Computed values

Calculations on AlMg₂Ca₅ (Pbam) with r²SCAN yield a Drude plasma frequency of 2.75 eV, a √⟨v_F²⟩ of 3.54 ×10⁵ m/s, a ρ_0λ product of 25.0 ×10⁻¹⁶ Ω m², a lowest free-carrier plasma energy of 2.55 eV, a maximum plasma energy ħω_p of 2.86 eV and a resistivity × MFP along the best axis of 22.7 ×10⁻¹⁶ Ω m².
Calculations on Nb5V3S20 (Cm) with r2SCAN+rVV10 yield a logarithmic volume derivative of the magnetic moment of 0.90 and a bulk modulus (K) of 34.1 GPa.
With r²SCAN, we obtain for PuPtAgO₆ (P-31c) a m_e* (DOS) of 8.9 mₑ, an effective DOS N_c (T = 300 K) of 6.7e+20 per cm³, a ΔE to next CB (same spin) of 0.00 eV, a hole eff. mass of 1.7 mₑ, a m_h* (DOS) of 2.4 mₑ and an effective density of states for holes at room temperature of 9.6e+19 per cm³.
With r2SCAN+rVV10, we obtain for AgYBaTe₃ (C2/m) a shortest Ag–Te distance of 2.85 angstrom, a shortest Y–Te distance of 3.06 angstrom and a shortest Ba–Te distance of 3.38 angstrom.
Calculations on C₁₆H₁₆NOP (P2₁) with HSE06 yield a theoretical energy band gap of 3.96 eV.
With r²SCAN, we obtain for NaHCl₂ (R-3m) an EFG V_zz (Na) of 0.171 ×10²¹ V/m², an EFG asymmetry (Na) of 0.00, an absolute value of eQV_zz/h at the sodium nucleus of 0.431 MHz, a frequency of the uppermost Na NQR line of 0.215 MHz, an EFG V_zz (H) of 0.59 ×10²¹ V/m² and an EFG asymmetry (H) of 0.00.
With BEEF-vdW, we obtain for the Mn_{Mg} defect in AlZr₆Mg (P4/mmm) (sublattice concentration 1/4) a ΔE_sub of 0.41 eV.
With r²SCAN, we obtain for Pt4Si (P4/mmm) a ρ of 17.45 g cm⁻³, an energy above the convex hull of competing phases of 12 meV/atom, a cohesion energy of 5.95 eV/atom and a total DOS at the Fermi energy of 0.49 per eV per atom.
Calculations on Cs2MnNp2S6 (C2/m) with r2SCAN+rVV10 yield a m*_h,b of 17 mₑ, an effective mass of holes in the [101] direction of 18 mₑ and a m_h* at 14° from [10−1] of 35 mₑ.
With PET-OMAD-S (machine-learned potential), we obtain for Sn₄CuAu₂ (C2/m) (under an applied pressure of 1 GPa) a volume per atom of 21.8 A^3/atom.
Calculations on HgAg₂SiSe₂S₂ (Fmm2) with r²SCAN (remark: without LO-TO splitting) yield an ω_max(Γ) of 480 cm-1.
Calculations on the a-ZrO₂/crystalline Ti₃WN₄ interface, with 7 interfacial O atoms per nm² with r2SCAN with HSE06 band edges (remark: a learned potential made the glass; doubtful) yield a p-type Schottky barrier of 2.875 eV.
With BEEF-vdW, we obtain for Al3PAsSb (C2221) (at 4.5 GPa) a theoretical min. direct gap of 1.345 eV.
Calculations on YTh3C2As2 (R-3m) with PBEsol yield a formation energy per atom of -0.87 eV/atom.
With r2SCAN+rVV10, we obtain for P4/mmm BaNb7O9(001) on Fm-3m Ni(111) a work of separation per unit area of 1.60 J/m^2, a shortest interfacial contact distance of 2.42 angstrom and an interfacial contact potential of -2.00 eV.
Calculations on Sc3In3TiSe8 (R-3m) with r2SCAN+rVV10 yield a real relative permittivity (n² − k²) at 633 nm of 9.5 and an imaginary part of the relative permittivity at 633 nm of 5.8.
Calculations on Mg₂Ca₆N (Fm-3m) with r²SCAN yield a ratio of absorption cross-section to particle volume for a small sphere suspended in water at wavelengths of 400 to 700 nm of 43 μm²/μm³ and a ratio of absorption cross-section to particle volume for a small sphere suspended in water at wavelengths of 700 to 1350 nm of 8.8 μm²/μm³.
Calculations on Bi₄Ba₃O (P2₁/c) with r2SCAN+rVV10 yield an E_above_hull of 0.0 meV/atom, a cohesion energy of 3.80 eV/atom, a ρ of 7.38 g cm⁻³ and a formation energy with SOC of -1.341 eV/atom.
With r²SCAN, we obtain for CuNiMn₂Sb₂ (R3m) a worst-axis resistivity scaling figure of merit ρ_0 × λ of 22.8 ×10⁻¹⁶ Ω m² and a transport spin polarisation of 100 %.
Calculations on Zn₂TiZr₃ (P4/mmm) with r²SCAN yield a mean Bader charge on zirconium atoms of 0.70 e, a mean Bader charge on titanium atoms of 0.18 e and a mean Bader charge on zinc atoms of -1.14 e.
With HSE06, we obtain for the Te_{N} defect (3-fold site) in Si₂CN₄ (Pc) (sublattice concentration 1/16) a theoretical width of the largest electronic gap close to E_F of 1.900 eV, a theoretical E_LUMO − E_HOMO of 1.900 eV, a total spin moment m_s of the cell of 1 μ_B and a highest spin magnetic moment among all atomic sites of 0.251 μ_B.
Calculations on interstitial N in MgZrN2 (I41/amd) with r2SCAN with HSE06 band edges (remark: further charges may be stable) yield a ZPL (h⁺ capture at q = 0) of 0.81 eV, an E_rel (h⁺ capture at q = 0) of 0.59 eV, a mean phonon energy of the q → q + 1 hole-capture transition with q = 0 of 69 meV, a lower bound on the electron–phonon coupling strength (Huang–Rhys S) for hole capture at defect charge 0 of 8.6 and a classical barrier for nonradiative hole capture in charge state 0 of 0.02 eV.
Calculations on InPd₂Zn (Fm-3m) with BEEF-vdW yield an electronic DOS in a window of about ±0.2 eV centered on the Fermi energy of 0.374 states/eV per atom and a mean Fermi velocity ⟨v_F⟩ of 9.770 10⁵ m/s.
With r2SCAN+rVV10 with HSE06 band edges, we obtain for the V_{Zn} defect in ZnHg₃S₄ (P-43m) (remark: further charges may be stable) a ZPL (h⁺ capture at q = +3) of 0.55 eV and an E_rel (h⁺ capture at q = +3) of 0.99 eV.